DFT results

Compound	Symmetry	Functional	Volume-normalised absorption cross-section of a small spherical particle in water over 400–700 nm [μm²/μm³]	Volume-normalised absorption cross-section of a small spherical particle in water over 700–1350 nm [μm²/μm³]
Li₂AgPb	F4̄3m, no. 216	r2SCAN	24	5.6